Calculated properties

MgSr$_2$As$_2$ (Cmc2$_1$), point defect C$_\text{As}$, lattice site 4a (0 0.17 0.73), growth environment most favourable for its incorporation by r²SCAN+rVV10 with HSE06 band edges -> formation energy at the VBM for charge state +1 2.27 eV, formation energy at the VBM for charge state 0 2.11 eV, formation energy at the VBM for charge state -1 2.87 eV
Al$_3$Sr$_3$Ge$_2$SbO$_{14}$ (P321), point defect N$_\text{O}$, Wyckoff position 6g (0.16, 0.7, 0.33), chemical potential limit giving the lowest defect formation energy by r²SCAN with HSE06 band edges -> formation energy at the VBM for charge state +3 0.82 eV, formation energy at the VBM for charge state +2 1.00 eV, formation energy at the VBM for charge state +1 2.23 eV, formation energy at the VBM for charge state 0 3.55 eV, formation energy at the VBM for charge state -1 6.14 eV
K$_2$SnN$_6$H$_{12}$ (R$\bar{3}$), point defect H$_\text{i}$, in equilibrium with the host's decomposition products by r²SCAN with HSE06 band edges -> formation energy at the VBM for charge state -1 4.62 eV
Fr3LuP2O8 (P-3m1), point defect Zr_Lu, defect formation energy minimized over growth conditions by r²SCAN with HSE06 band edges -> formation energy at the VBM for charge state +1 -3.21 eV, formation energy at the VBM for charge state 0 1.67 eV, formation energy at the VBM for charge state -1 7.79 eV
Zn$_7$CdSe$_8$ (F$\bar{4}$3m), point defect V$_\text{Se}$, site 16e, (x, y, z) = (0.87, 0.87, 0.87), μ limit with the lowest defect E$_{form}$ by r²SCAN with HSE06 band edges (remark: further charges may be stable) -> formation energy at the VBM for charge state +2 -0.46 eV, formation energy at the VBM for charge state +1 0.86 eV, formation energy at the VBM for charge state 0 1.55 eV
CaSrTeSe (R3m), point defect Se$_\text{Te}$, at the chemical potential limit most favorable to the defect by r²SCAN+rVV10 with HSE06 band edges -> formation energy at the VBM for charge state 0 0.02 eV
CdI2-type hafnium(IV) selenide, point defect Ta$_\text{Hf}$, at the chemical potential limit most favorable to the defect by r²SCAN+rVV10 with HSE06 band edges -> formation energy at the VBM for charge state +1 -0.20 eV, formation energy at the VBM for charge state 0 0.58 eV, formation energy at the VBM for charge state -1 1.64 eV
strontium pentafluoroaluminate (P2$_1$/c), point defect V$_\text{F}$, site 4e, (x, y, z) = (0.22, 0.61, 0.85), μ limit with the lowest defect E$_{form}$ by r²SCAN with HSE06 band edges -> formation energy at the VBM for charge state +1 -5.84 eV, formation energy at the VBM for charge state 0 1.83 eV, formation energy at the VBM for charge state -1 10.07 eV
ZnPdF6 (R-3), Pd vacancy, in the growth that favours it most by r²SCAN with HSE06 band edges (remark: further charges may be stable) -> formation energy at the VBM for charge state 0 7.21 eV, formation energy at the VBM for charge state -1 9.14 eV, formation energy at the VBM for charge state -2 12.78 eV, formation energy at the VBM for charge state -3 16.39 eV, formation energy at the VBM for charge state -4 20.80 eV
IGZO (R3m), point defect Ag$_\text{i}$, at the chemical potential limit most favorable to the defect by r²SCAN with HSE06 band edges -> formation energy at the VBM for charge state +3 0.02 eV, formation energy at the VBM for charge state +2 0.43 eV, formation energy at the VBM for charge state +1 1.33 eV, formation energy at the VBM for charge state 0 4.31 eV
tetragonal SrTiO3 (I4/mcm), La on Sr's site, in the growth that favours it most by r²SCAN with HSE06 band edges (remark: further charges may be stable; By its imaginary polar vibration the perfect crystal would distort at 0 K, and these numbers are for the undistorted form) -> formation energy at the VBM for charge state +1 -3.25 eV, formation energy at the VBM for charge state 0 0.14 eV
vanadia (C2/m), point defect F$_\text{O}$, chemical potentials from equilibrium with the compound's decomposition products, position 4i, (x, y, z) = (0.15, 0, 0.48) by r²SCAN+rVV10 with HSE06 band edges (remark: further charges may be stable) -> formation energy at the VBM for charge state +1 -1.99 eV, formation energy at the VBM for charge state 0 0.63 eV
SrYF5 (C2/c), Tm on Y's site, in the growth that favours it most by r²SCAN with HSE06 band edges (remark: further charges may be stable) -> formation energy at the VBM for charge state 0 0.10 eV
Sb$_8$Se$_3$S$_9$ (P$\bar{1}$), point defect V$_\text{Se}$, Wyckoff 2i, x = 0.27, y = 0.3, z = 0.29, growth conditions giving the defect its lowest formation energy by r²SCAN+rVV10 with HSE06 band edges (remark: further charges may be stable) -> formation energy at the VBM for charge state +2 -0.88 eV, formation energy at the VBM for charge state +1 0.27 eV, formation energy at the VBM for charge state 0 1.08 eV
InY$_3$O$_6$ (R$\bar{3}$), point defect In$_\text{Y}$, at the chemical potential limit most favorable to the defect by r²SCAN with HSE06 band edges (remark: further charges may be stable) -> formation energy at the VBM for charge state 0 0.39 eV
SnAl$_4$Se$_7$ (Pc), point defect Se$_\text{Sn}$, at the chemical potential limit most favorable to the defect by r²SCAN+rVV10 with HSE06 band edges -> formation energy at the VBM for charge state -4 9.77 eV
ScBaRbSi$_3$O$_9$ (P2$_1$/c), point defect P$_\text{Si}$, site 4e, (x, y, z) = (0.37, 0.74, 0.06), μ limit with the lowest defect E$_{form}$ by r²SCAN with HSE06 band edges -> formation energy at the VBM for charge state +1 -3.26 eV, formation energy at the VBM for charge state -1 7.18 eV
InMg$_2$AgSe$_4$ (Cm), point defect V$_\text{Mg}$, lattice site 2a (0.23 0 0.58), growth environment most favourable for its incorporation by r²SCAN+rVV10 with HSE06 band edges -> formation energy at the VBM for charge state +2 2.43 eV, formation energy at the VBM for charge state 0 1.56 eV, formation energy at the VBM for charge state -1 1.66 eV, formation energy at the VBM for charge state -2 2.58 eV
K$_3$Ge(OH)S$_3$·H$_2$O (P$\bar{1}$), point defect Sb$_\text{Ge}$, in equilibrium with the host's decomposition products by r²SCAN with HSE06 band edges (remark: further charges may be stable) -> formation energy at the VBM for charge state +1 -0.61 eV, formation energy at the VBM for charge state 0 1.71 eV, formation energy at the VBM for charge state -1 4.06 eV
ZnSr$_2$SbP (P2$_1$/m), point defect Li$_\text{Zn}$, at the chemical potential limit most favorable to the defect by r²SCAN+rVV10 with HSE06 band edges -> formation energy at the VBM for charge state 0 0.99 eV, formation energy at the VBM for charge state -1 1.00 eV
RbSbS$_2$ (P$\bar{1}$), point defect Rb$_\text{i}$, at the chemical potential limit most favorable to the defect by r²SCAN+rVV10 with HSE06 band edges (remark: further charges may be stable) -> formation energy at the VBM for charge state +1 0.90 eV
Sc$_2$BaTe$_4$ (Pnma), point defect Zr$_\text{Sc}$, 4c site (0.08, 0.25, 0.9), most favorable growth conditions for this defect by r²SCAN+rVV10 with HSE06 band edges -> formation energy at the VBM for charge state +1 -0.51 eV, formation energy at the VBM for charge state 0 0.31 eV, formation energy at the VBM for charge state -1 1.85 eV
Ag$_2$SrSiS$_4$ (I222), point defect Si$_\text{S}$, at the chemical potential limit most favorable to the defect by r²SCAN with HSE06 band edges -> formation energy at the VBM for charge state -2 5.27 eV
ScCuS$_2$ (P3m1), point defect Zr$_\text{Sc}$, at the chemical potential limit most favorable to the defect by r²SCAN with HSE06 band edges -> formation energy at the VBM for charge state +1 -0.50 eV, formation energy at the VBM for charge state 0 1.06 eV, formation energy at the VBM for charge state -1 2.90 eV